Na3Li4SrAg2Mg2Te8 (space group C2/m) by DFT (r2SCAN) -> cell volume V 1124 Å³, number of atoms in the cell 40, volume per atom 28.09 Å³
LaFe2Al9 (space group I4_1/amd) by DFT (r2SCAN) -> cell volume 778.1 Å³, number of atoms in the cell 48
AgGaSe2 (space group P3m1) by DFT (LDA) -> conventional cell volume 96.68 Å³, number of formula units Z 1, volume per atom 24.17 Å³
MnPtNi6 (space group P4/mmm) by DFT (r2SCAN) -> unit cell volume (8 atoms) 92.70 Å³
CaFe2Os2B4 (space group P-4) by DFT (PBE) -> volume of the unit cell 209.7 Å³, number of atoms in the cell 18
Th7Ni3 (space group P6_3mc) by DFT (r2SCAN) -> unit cell volume 518.0 Å³, number of atoms in the cell 20
BiGaSe2Te (space group R3m) by PBE+D3(BJ) -> cell volume V (hexagonal axes, Z = 3) 390.5 Å³, volume per atom 26.04 Å³
rock-salt ZnTe (space group Fm-3m) by DFT (LDA) -> unit-cell volume (8 atoms) 176.7 Å³
SrPd4In2 (space group I4/mcm) by DFT (r2SCAN) -> cell volume V (Z = 4) 567.0 Å³
FeCo2B (space group Pnma) by DFT (PBEsol) -> unit-cell volume 146.6 Å³, number of atoms in the cell 16
rock salt HfC by DFT (PBE) -> cell volume 100.6 Å³, number of formula units Z 4
FeMnB (space group Ima2) by PET-OMat-S (machine-learned potential) -> unit cell volume 105.9 Å³, number of atoms in the cell 12
LiMnSi2O6 (space group Cmce) by r²SCAN+U -> volume of the unit cell 440.0 Å³, number of atoms in the cell 40, volume per atom 11.00 Å³
PaHI6 (space group C2/m) by r²SCAN+rVV10 -> unit cell volume 639.4 Å³, number of formula units Z 2, volume per atom 39.96 Å³
BaZnGa2Al (space group I-4m2) by SOGGA -> unit cell volume 211.4 Å³, number of atoms in the cell 10
TiSI (space group Pmmn) by r²SCAN+rVV10 -> unit cell volume 151.6 Å³, number of formula units Z 2, volume per atom 25.26 Å³
rock salt LaTe (space group Fm-3m) by AM05 -> cell volume V 261.8 Å³, number of atoms in the cell 8
SrNi2Al9 (space group P6/mmm) by DFT (r2SCAN) -> unit-cell volume (Z = 1) 209.5 Å³
C4H9NaO7 (space group P-1) by r²SCAN+rVV10 -> conventional cell volume (42 atoms) 379.7 Å³, volume per atom 9.040 Å³
Ag2MgGeS4 (space group I-4) by DFT (r2SCAN) -> unit-cell volume 357.4 Å³, number of formula units Z 2
TaCoSi (space group F-43m) by M06-SX -> volume of the conventional unit cell (12 atoms) 172.2 Å³
delta′-NbN by RPBE -> unit cell volume (4 atoms) 43.74 Å³, volume per atom 10.94 Å³
Mn3Pt4Ni4 (space group Immm) by SevenNet-l3i5 (machine-learned potential) (remark: not the ground state; doubtful: it relaxed to a cell whose proportions differ from the given one's by over 8%) -> unit cell volume (Z = 2) 295.1 Å³
HgPtS2 (space group P21/c) by r²SCAN+rVV10 -> conventional cell volume 164.6 Å³, number of atoms in the cell 8